At the r²SCAN level, BaSr2MgTe4 [#65] shows a static dielectric constant of 15.7.